Computed values

[GGA-PBEsol] zirconium copper antimonide (Zr3Cu3Sb4) in I-43d, compare: mixture: band gap in PBEsol = 0.00 eV
[GGA-PBEsol] yttrium actinium telluride (YAc3Te6) in R-3c, compare: mixture: band gap in PBEsol = 0.90 eV